[r2SCAN+rVV10] Na3Pr2HoSe6 (space group C2/m): mean electron effective mass = 0.50 m_e
[r2SCAN with HSE06 band edges] CdZn7Se8 (space group F-43m), Se on the Cd site (remark: further charges may be stable): transition level above valence band (+2/+1) = 0.34 eV, transition level below conduction band (+2/+1) = 1.88 eV, transition level above valence band (+1/0) = 0.76 eV, transition level below conduction band (+1/0) = 1.46 eV, transition level above valence band (0/-2) = 1.84 eV, transition level below conduction band (0/-2) = 0.37 eV